Within r²SCAN+rVV10, Cr₂K₃P₃S₁₂ (space group P2₁/c) is found to have an energy above hull of 0.0 meV/atom, a cohesive energy of 3.78 eV/atom and a density of 2.26 g/cm³.
AsLiRb₂ (space group Cmcm) was studied in r²SCAN+rVV10, where its energy above hull equals 0.0 meV/atom, its cohesive energy equals 2.16 eV/atom and its density equals 3.17 g/cm³.